Calculated properties

Calculations on Sr₂ScSbO₆ (P2₁/c, monoclinic) with PBEsol yield a unit cell volume of 258.4 Å³ and a number of formula units Z of 2.